First-principles data

At the r2SCAN level, a self-trapped electron polaron in BLi<sub>3</sub>S<sub>3</sub> (space group Pnma, #62) shows an energy gain upon self-trapping of 0.31 eV, a level position below the CBM of 1.44 eV and an energy cost of the lattice distortion of 1.13 eV.
At the r2SCAN+rVV10 level, a self-trapped electron polaron in C<sub>20</sub>H<sub>44</sub>Li<sub>2</sub>N<sub>4</sub> (space group P-1, #2) (remark: no self-trapped carrier was found) shows an energy gain upon self-trapping of 0.00 eV.
At the r2SCAN level, a self-trapped electron in KSnPS4 (space group P21/c) shows an energy gain upon self-trapping of 0.38 eV, a level position below the CBM of 1.72 eV and an energy cost of the lattice distortion of 1.34 eV.
According to r2SCAN, a self-trapped electron polaron in argyrodite (Ag<sub>8</sub>GeS<sub>6</sub>) (remark: no self-trapped carrier was found) has an energy gain upon self-trapping of 0.00 eV.